hexagonal CaHf3N4 in #194; DFT (r2SCAN); CIELAB lightness L* 86; CIE 1976 a* coordinate -2; yellowness (b*) 69; chroma C* 69
triclinic C22H30N12NiO8 in #2; r²SCAN+rVV10 shifted to the HSE06 gap; n(589 nm) at 33° from the b axis 1.62; refractive index at 589 nm for light polarized almost perpendicular to the bc plane 1.74; refractive index n for 589 nm light polarised at 24° to the c axis 1.83
monoclinic Cu2Ga2SeTe3 in #5, (11-1) surface, GaTe termination above CuTe, from the bulk band edges; hybrid DFT (HSE06); surface ionization potential (IP) 5.29 eV
hexagonal Cs6P4V in #186; r²SCAN+rVV10; Cs 5p orbital occupancy per atom 5.9; Cs 5p-band center vs. E_F (occupied states) -9.60 eV; V 3d orbital occupancy per atom 3.8; V 3d-band center vs. E_F (occupied states) -1.55 eV; P 3p orbital occupancy per atom 4.3; P 3p-band center vs. E_F (occupied states) -1.26 eV
tetragonal CuIn3P2S2 in #115; DFT (r2SCAN); pressure derivative of the highest mode frequency 5.6 cm-1/GPa; mode gamma of the highest-energy phonon 1.15; minimum phonon Gruneisen parameter with a low-frequency cutoff of 50 cm-1 -1.1; volumetric elastic modulus 70 GPa
triclinic AgFeO7V2 in #2; r²SCAN with spin–orbit coupling; MAE per unit volume 0.037 MJ/m³; magnetic anisotropy energy (MAE) 0.033 meV per magnetic atom
monoclinic O12PdPu3Rb2 in #12; DFT (r2SCAN); total magnetic moment per atom 0.22 μ_B/atom
hexagonal Al3CoCuHf3Ir in #174; DFT (r2SCAN); resistivity × MFP, worst axis 313 ×10⁻¹⁶ Ω m²; transport spin polarization P_t 13 %